Calculated properties

We ran r²SCAN+U on CrF3 in R-3c and found that its C11 is 90.8 GPa, its C12 is -14.8 GPa, its C13 is 40.4 GPa, its C33 is 132 GPa, its C44 is 75.1 GPa and its C14 is -35.0 GPa.
We ran r²SCAN+rVV10 on orthorhombic VCuCs2S4 in Fddd, No. 70 and found that its C44 is 2.2 GPa, its C55 is 1.8 GPa and its C66 is 22.0 GPa.
We ran r²SCAN on Ti3NiPt2GaAl2 in Amm2 and found that its C44 is 86.4 GPa, its C55 is 95.9 GPa and its C66 is 94.8 GPa.
We ran r²SCAN on orthorhombic ZnFe6P4 in Amm2, No. 38 and found that its C11 is 161 GPa, its C12 is 92.2 GPa, its C13 is 61.4 GPa, its C22 is 251 GPa, its C23 is 99.2 GPa and its C33 is 225 GPa.
We ran r²SCAN on monoclinic ThB4O8 in C2/c, No. 15 and found that its C11 is 349 GPa, its C12 is 75.6 GPa, its C13 is 136 GPa, its C22 is 353 GPa, its C23 is 69.8 GPa and its C33 is 268 GPa.
When monoclinic ZnCu2SiTe2S2 in C2, No. 5 is calculated with r²SCAN, the C46 is 2.6 GPa.
We ran r²SCAN on Cs2RbFe(CN)6 in P21/c and found that its C46 is -1.2 GPa.
When triclinic C6H14ClGdN10O7 in P-1, No. 2 is calculated with r²SCAN+rVV10, the C11 is 33.8 GPa, the C12 is 15.5 GPa, the C13 is 10.8 GPa, the C22 is 67.8 GPa, the C23 is 14.2 GPa and the C33 is 42.2 GPa.
We ran r²SCAN on tetragonal Cu2Zr2Mg in P4_2/mnm, No. 136 and found that its C11 is 147 GPa, its C12 is 83.3 GPa, its C13 is 82.4 GPa, its C33 is 164 GPa, its C44 is 37.3 GPa and its C66 is 60.8 GPa.
When tetragonal Pt2Nb in I4/mmm, No. 139 is calculated with r²SCAN, the C11 is 307 GPa, the C12 is 265 GPa, the C13 is 172 GPa, the C33 is 467 GPa, the C44 is 90.7 GPa and the C66 is 152 GPa.
We ran r²SCAN on cubic FeCo5S8 in F-43m, No. 216 and found that its C11 is 166 GPa, its C12 is 76.3 GPa and its C44 is 61.6 GPa.
We ran r²SCAN on Ba3In9Bi2 in Immm and found that its C44 is 12.3 GPa, its C55 is 16.3 GPa and its C66 is 26.1 GPa.
We ran r²SCAN+rVV10 on C12H24N10O8Zn in P-1 and found that its C11 is 42.6 GPa, its C12 is 20.5 GPa, its C13 is 18.7 GPa, its C22 is 30.3 GPa, its C23 is 16.2 GPa and its C33 is 61.0 GPa.
When monoclinic ZnAg2SiO4 in Pc, No. 7 is calculated with r²SCAN, the C44 is 15.6 GPa, the C55 is 21.3 GPa, the C66 is 15.1 GPa, the C15 is 6.1 GPa, the C25 is 0.6 GPa and the C35 is 7.8 GPa.
We ran r²SCAN+rVV10 on triclinic C10H14Cl2MnN2O2 in P-1, No. 2 and found that its C44 is 5.3 GPa, its C55 is 8.6 GPa, its C66 is 6.5 GPa, its C14 is 0.9 GPa, its C15 is -2.6 GPa and its C16 is 0.5 GPa.
We ran r²SCAN on Mn2Pd3Cu in Pmmm and found that its C11 is 227 GPa, its C12 is 135 GPa, its C13 is 80.3 GPa, its C22 is 196 GPa, its C23 is 136 GPa and its C33 is 235 GPa.
When orthorhombic Cr2CaS4 in Imma, No. 74 is calculated with r²SCAN, the C11 is 151 GPa, the C12 is 49.0 GPa, the C13 is 25.9 GPa, the C22 is 119 GPa, the C23 is 28.9 GPa and the C33 is 176 GPa.
When tetragonal InAuSe2 in P4_2/m, No. 84 is calculated with r²SCAN+rVV10, the C16 is 0.3 GPa.
When anapaite (Ca2Fe(PO4)2·4H2O) is calculated with r²SCAN+U, the C45 is 2.3 GPa, the C46 is -6.8 GPa and the C56 is -0.2 GPa.
When Zr3NiPt2Ga2Al in Amm2 is calculated with r²SCAN, the C11 is 222 GPa, the C12 is 129 GPa, the C13 is 132 GPa, the C22 is 267 GPa, the C23 is 95.7 GPa and the C33 is 264 GPa.
We ran r²SCAN+rVV10 on orthorhombic La4AsSe3 in Cmmm, No. 65 and found that its C11 is 124 GPa, its C12 is 20.0 GPa, its C13 is 78.1 GPa, its C22 is 181 GPa, its C23 is 20.4 GPa and its C33 is 126 GPa.
When monoclinic LaSr2SbO6 in P2_1/c, No. 14 is calculated with r²SCAN, the C44 is 59.1 GPa, the C55 is 49.5 GPa, the C66 is 73.1 GPa, the C15 is -1.8 GPa, the C25 is 12.2 GPa and the C35 is -13.0 GPa.
When tetragonal Ru5Nb3B2 in P4/mbm, No. 127 is calculated with r²SCAN, the C11 is 477 GPa, the C12 is 200 GPa, the C13 is 176 GPa, the C33 is 536 GPa, the C44 is 163 GPa and the C66 is 157 GPa.
When rhombohedral Al3Tb in R-3m, No. 166 is calculated with r²SCAN, the C11 is 127 GPa, the C12 is 33.0 GPa, the C13 is 56.0 GPa, the C33 is 164 GPa, the C44 is 75.4 GPa and the C14 is -3.1 GPa.